First-principles data

| compound | symmetry | functional | valence-band spin splitting Δv [meV] | spin-splitting parameter α of the valence band [eV Å] | SOC-induced conduction-band spin splitting [meV] | conduction-band spin-splitting constant α [eV Å] |
|---|---|---|---|---|---|---|
| C15H15F2N3O4S | P-1 | r²SCAN + SOC | 0.00 | 0.00 | 0.00 | 0.00 |